We ran r2SCAN with HSE06 band edges on F_O in TmMoO₄F (space group #12) (Wyckoff 4i, x = 0.26, y = 0, z = 0.45, growth conditions giving the defect its lowest formation energy) (remark: further charges may be stable) and found that its defect formation energy at the valence band maximum (q = +1) is -2.06 eV and its defect formation energy at the valence band maximum (q = 0) is 1.79 eV. When V_Cd in Cd₄SeS₃ (space group #31) (2a site (0, 0.16, 0), most favorable growth conditions for the defect) is calculated with r2SCAN+rVV10 with HSE06 band edges (remark: further charges may be stable), the defect formation energy at the valence band maximum (q = +4) is 1.97 eV, the defect formation energy at the valence band maximum (q = +3) is 1.63 eV, the defect formation energy at the valence band maximum (q = +2) is 1.41 eV, the defect formation energy at the valence band maximum (q = 0) is 2.66 eV, the defect formation energy at the valence band maximum (q = -1) is 3.22 eV and the defect formation energy at the valence band maximum (q = -2) is 4.30 eV. We ran r2SCAN with HSE06 band edges on Li_Cd in CdZn₃Se₄ (space group #215) (in the growth regime where the defect forms most readily) (remark: further charges may be stable) and found that its defect formation energy at the valence band maximum (q = +1) is 1.05 eV, its defect formation energy at the valence band maximum (q = 0) is 0.94 eV and its defect formation energy at the valence band maximum (q = -1) is 1.10 eV. When C on Sb's site in CdAlSbS (space group R3m) (in the growth that favours it most) is calculated with r2SCAN+rVV10 with HSE06 band edges, the defect formation energy at the valence band maximum (q = 0) is 3.04 eV and the defect formation energy at the valence band maximum (q = -1) is 3.09 eV.